Calculated properties

* Pb$_{2}$CuNi (P-3m1, no. 164), on the lattice of NiCuSb2: DFT-HSE06 lowest optical-branch frequency at the BZ center (negative for an imaginary mode) 101.1 cm⁻¹
* ZnO (zinc oxide), Cu incorporated on the Zn sublattice complexed with In incorporated on the Zn sublattice: DFT-r2SCAN charge-state transition level (+1/0) referenced to the VBM 1.17 eV
* HfMn$_{2}$Se$_{6}$ (C2/m, no. 12): r2SCAN+rVV10 shifted to the HSE06 gap n$_{∞}$ 4.02, high-frequency dielectric constant 16.1, real refractive index (589 nm) 3.68, long-wavelength refractive-index anisotropy 0.924, birefringence at 589 nm 0.346, direct absorption edge (α = 1 μm⁻¹) 0.84 eV
* La2Rh3CuGa4 (P-4m2): DFT-r2SCAN principal component of the electric field gradient at the lanthanum site 3.32 ×10²¹ V/m², La-site field-gradient asymmetry parameter 0.42, magnitude of the La quadrupole coupling constant 16.5 MHz, highest nuclear quadrupole resonance frequency of lanthanum 3.47 MHz, principal component of the electric field gradient at the copper site 3.62 ×10²¹ V/m², Cu-site field-gradient asymmetry parameter 0.00
* AlIr$_{2}$HfLa (I-4m2, no. 119): DFT-r2SCAN closest Hf–Ir contact distance 2.63 Å, closest Ir–Al contact distance 2.63 Å, closest La–Ir contact distance 3.25 Å
* In$_{2}$Al$_{2}$N$_{2}$PAs (Pmm2, no. 25): HISS density of states within about 0.2 eV of the Fermi energy 0.045 states/eV per atom
* SiC (silicon carbide) (P-4m2, no. 115): M06-SX density of states within about 0.2 eV of the Fermi energy 0.150 states/eV per atom
* chalcopyrite copper aluminum disulfide: DFT-r2SCAN (remark: signs depend on the cell's orientation) second harmonic generation (SHG) coefficient d$_{14}$ -5.45 pm/V
* Sn$_{2}$Pd$_{6}$As (P-62m, no. 189): DFT-r2SCAN closest Pd–As contact distance 2.52 Å, closest Pd–Sn contact distance 2.65 Å
* InZnAsTe (R3m, no. 160), zinc 2p3/2 core state: DFT-HSE06 binding energy relative to the valence band maximum 1018.69 eV
* Cd5Ir6Al (Immm): DFT-HSE06 E$_{f}$ 0.0 eV per atom
* Ca$_{2}$AgO$_{6}$As (Cmc2$_{1}$, no. 36): DFT-r2SCAN principal component of the electric field gradient at the arsenic site 2.07 ×10²¹ V/m², As-site field-gradient asymmetry parameter 0.11, magnitude of the As quadrupole coupling constant 15.5 MHz, highest nuclear quadrupole resonance frequency of arsenic 7.79 MHz
* ZnSr$_{2}$AsP (Cmc2$_{1}$, no. 36), CB electrons: r2SCAN with spin–orbit coupling thermoelectric power (TEP) at 600 K with doping of 1e+18 per cubic centimetre -483 uV/K, thermoelectric power (TEP) at 600 K with doping of 1e+19 per cubic centimetre -296 uV/K, thermoelectric power (TEP) at 600 K with doping of 1e+20 per cubic centimetre -144 uV/K, thermoelectric power (TEP) at 600 K with doping of 1e+21 per cubic centimetre -63 uV/K
* SrSnO$_{3}$(010)/SrTiO$_{3}$(100) stack: r2SCAN+rVV10 with dielectric-dependent hybrid r2SCAN band edges (remark: this method missed its lab check) VBM of SrSnO$_{3}$ relative to SrTiO$_{3}$ -0.93 eV, CBM of SrSnO$_{3}$ relative to SrTiO$_{3}$ 0.12 eV
* hexagonal gallium(III) sulfide (P6$_{1}$, no. 169), native S interstitial: DFT-HSE06 charge-state transition level (+2/+1) referenced to the VBM 0.60 eV, charge-state transition level (+2/+1) under the CBM 2.33 eV, charge-state transition level (+1/0) referenced to the VBM 0.66 eV, donor ionization energy (+1/0) 2.27 eV, charge-state transition level (0/−2) referenced to the VBM 2.06 eV, charge-state transition level (0/−2) under the CBM 0.87 eV
* SrTlTeBr (R3m, no. 160): r2SCAN+rVV10 mean Bader atomic volume of thallium 36.1 Å3, mean Bader atomic volume of strontium 20.4 Å3, mean Bader atomic volume of tellurium 48.4 Å3, mean Bader atomic volume of bromine 43.0 Å3
* Co$_{6}$Nb$_{3}$Si$_{2}$ (Im-3m, no. 229): DFT-r2SCAN Drude plasma frequency 2.94 eV, √⟨v_F²⟩ 2.26 ×10⁵ m/s, bulk resistivity × electron mean free path 14.8 ×10⁻¹⁶ Ω m², spin polarisation of the current 50 %
* Nb$_{3}$SrS$_{6}$ (P6$_{3}$/mcm, no. 193): DFT-r2SCAN CIE 1976 lightness 65, CIELAB a* (+ red, − green) -1, b* value -5, colour coordinate C* (CIELAB) 6
* AlCr$_{2}$ (P-3m1, no. 164), spins 120° spiral: DFT (LDA) largest atomic spin magnetic moment 0.000 μ_B; vs measured: AlCr2 (β, I4/mmm): ordered moment = 0.92 μB (for Cr, low-temperature limit)
* Ga$_{3}$CuSc$_{4}$ (Pmm2, no. 25): DFT-r2SCAN atomic volume 19 Å³/atom
* LaMnCuC (P4/nmm): DFT-r2SCAN E$_{f}$ -0.1 eV per atom
* cubic yttrium oxide, F incorporated on the O sublattice complexed with Hf incorporated on the Y sublattice: DFT-HSE06 charge-state transition level (+2/0) referenced to the VBM 4.65 eV, charge-state transition level (+2/0) under the CBM 1.01 eV, acceptor ionization energy (0/−1) 5.37 eV, charge-state transition level (0/−1) under the CBM 0.29 eV, charge-state transition level (−1/−2) referenced to the VBM 5.56 eV, charge-state transition level (−1/−2) under the CBM 0.10 eV
* Zn$_{3}$MgCa$_{2}$Ge$_{4}$ (P-4m2, no. 115): DFT-r2SCAN Fermi-level DOS projected onto Ca 3d orbitals (per eV per Ca atom) 0.14, Fermi-level DOS projected onto Zn 3d orbitals (per eV per Zn atom) 0.013, Fermi-level DOS projected onto Ge 4s orbitals (per eV per Ge atom) 0.038, Fermi-level DOS projected onto Ge 4p orbitals (per eV per Ge atom) 0.35
* Al$_{5}$Ga$_{3}$ (Fmmm, no. 69): DFT-r2SCAN Fermi-level DOS projected onto Ga 4s orbitals (per eV per Ga atom) 0.13, Fermi-level DOS projected onto Ga 4p orbitals (per eV per Ga atom) 0.24, Fermi-level DOS projected onto Al 3p orbitals (per eV per Al atom) 0.24